Simulation summary

formula & space group & system & functional & result \\
\hline
ScAlN2(110) [wurtzite (10-10)]/ZnTe(110) interface & - & - & r²SCAN+rVV10 with HSE06 band edges & Ev(film) - Ev(substrate) -1.66 eV; Ec(film) - Ec(substrate) 0.514 eV \\
(230)-oriented Cd4OS3 surface & Pmn21 & - & DFT (r2SCAN) & surface energy per unit area 0.48 J m-2 \\
C & Fd-3m & Mg on C's site next to O on C's site & hybrid DFT (HSE06) & double acceptor level (2-/1-) above Ev 3.94 eV; double acceptor level (2-/1-) below Ec 1.36 eV \\
KSb4O6I & P6/mmm & - & DFT (r2SCAN) & zz component of the I electric-field-gradient tensor in its principal axis system 2.88 ×10²¹ V/m²; EFG asymmetry parameter η at the I site 0.00; magnitude of the I quadrupole coupling constant 47.8 MHz; highest-frequency I NQR line 14.3 MHz \\